orthorhombic Hf2Rh5Ga (201) (Pbam, orthorhombic) | r2SCAN | H2O adsorption energy (r2SCAN): -0.96 eV | NH3 adsorption energy (r2SCAN): -1.25 eV | r2SCAN adsorption energy difference (H2O minus NH3): 0.286 eV